First-principles data

C54 TiGe2 (Fddd), dilute Mg impurity by DFT (r2SCAN) (remark: it replaces Ge; with a chemical potential of 0.0 eV for the replaced atom) => enthalpy of solution from the pure element 0.57 eV
C6 Mn23 (Fm-3m), dilute O substitutional on C (O_C) by DFT (r2SCAN) (remark: with a chemical potential of -0.08 eV for the replaced atom) => enthalpy of solution from the pure element -1.14 eV
Nb2CS MAX phase (P63/mmc), dilute Co solute by DFT (r2SCAN) (remark: it replaces C; with a chemical potential of -1.2 eV for the replaced atom) => enthalpy of solution from the pure element 0.56 eV
L12 Cu3Al, dilute W impurity by DFT (r2SCAN) (remark: it replaces Cu; with a chemical potential of -0.06 eV for the replaced atom) => enthalpy of solution from the pure element 1.68 eV
Ti7TaN8 (Fm-3m), dilute O solute on N's site by DFT (r2SCAN) (remark: with a chemical potential of -2.33 eV for the replaced atom) => enthalpy of solution from the pure element -4.04 eV
Nb4N5 (I4/m), dilute Mg solute on Nb's site by DFT (r2SCAN) (remark: with a chemical potential of -2.73 eV for the replaced atom) => enthalpy of solution from the pure element -2.17 eV
Ag1 Cu3 (P4/mmm), dilute Ta impurity by DFT (r2SCAN) (remark: it replaces Cu; with a chemical potential of 0.0 eV for the replaced atom) => enthalpy of solution from the pure element 1.05 eV
ε-Cu3Sn (Pmmn), dilute Sc solute by DFT (r2SCAN) (remark: it replaces Sn; with a chemical potential of 0.0 eV for the replaced atom) => enthalpy of solution from the pure element -0.68 eV